{"formula": "UPt2Ge2", "sg": "P4/nmm", "xc": "LDA", "remark": "other calculations of this phase find no net moment", "magnetic moment [μB/formula unit]": 2.05}
{"formula": "CdIr2O6", "sg": "P-31m", "xc": "r2SCAN", "remark": "the magnetic order is undecided", "total spin moment [μB per formula unit]": 0.00}
{"formula": "Ac4Co3GaO12", "sg": "P-1", "xc": "r2SCAN+U", "remark": "the magnetic order is undecided", "magnetic moment [μB/formula unit]": 3.0}
{"formula": "VNbO4", "sg": "Imm2", "xc": "PBEsol", "remark": "another spin order may be lower", "total magnetic moment [μB per formula unit]": 1.96}
{"formula": "RbCuFeF6", "sg": "P1", "xc": "r2SCAN+rVV10", "magnetic moment per formula unit [μB]": 0.00}
{"formula": "Ag12HgS6", "sg": "R-3", "xc": "HSE06", "magnetic moment per formula unit [μB]": 0.00}
{"formula": "Fe9Se8", "sg": "Fm-3m", "xc": "OFR2", "remark": "doubtful; another spin order may be lower", "net moment [μB/formula unit]": 14.99}
{"formula": "Fe3Pt6Ni2Ag", "sg": "C2/m", "xc": "r2SCAN", "remark": "another spin order may be lower", "net magnetic moment per formula unit [μB]": 14.43}
{"formula": "Ni4Rh4Cu", "sg": "I4/mmm", "xc": "r2SCAN", "magnetic moment per formula unit [μB]": 7.15}
{"formula": "Fe5Ni4Si18", "sg": "I4/mmm", "xc": "r2SCAN", "total magnetic moment [μB/formula unit]": 0.00}
{"formula": "Mn2Ga2S5", "sg": "P-3m1", "xc": "r2SCAN", "net moment [μB/formula unit]": 0.00}
{"formula": "cubic FeV2O4", "xc": "HSE06", "total magnetic moment [μB/formula unit]": 8.00}
{"formula": "Mn9Ir4Pd7", "sg": "P4mm", "xc": "r2SCAN", "magnetic moment [μB/formula unit]": 4.16}
{"formula": "LiNi3Ga4", "sg": "R-3m", "xc": "r2SCAN", "magnetic moment [μB/formula unit]": 0.00}
{"formula": "NiSe6Br2", "sg": "P-1", "xc": "r2SCAN+rVV10", "magnetic moment [μB/formula unit]": 0.00}
{"formula": "K3W2Cl9", "sg": "R32", "xc": "r2SCAN", "magnetic moment per formula unit [μB]": 0.00}
{"formula": "Gd7Cu16ZnO32", "sg": "P1", "xc": "HSE06", "remark": "the magnetic order is undecided", "magnetic moment per formula unit [μB]": 56.0}
{"formula": "Pd4H3", "sg": "R-3m", "xc": "r2SCAN", "net moment per formula unit [μB]": 0.00}
{"formula": "Y3AlC3", "sg": "Pmma", "xc": "r2SCAN+D3", "net moment per formula unit [μB]": 0.00}
{"formula": "In2WN4", "sg": "I-4", "xc": "r2SCAN", "net moment [μB/formula unit]": 0.00}
{"formula": "Pd6FeAl2", "sg": "Fmmm", "xc": "r2SCAN", "remark": "another spin order may be lower", "magnetic moment [μB/formula unit]": 3.90}
{"formula": "BiAs9Te6", "sg": "R3m", "xc": "r2SCAN+rVV10", "net moment [μB/formula unit]": 0.00}
{"formula": "monoclinic GaTe", "sg": "C2/m", "xc": "HSE06", "total magnetic moment [μB/formula unit]": 0.00}
{"formula": "LuYTe6", "sg": "Amm2", "xc": "r2SCAN+rVV10", "total spin moment [μB/formula unit]": 0.00}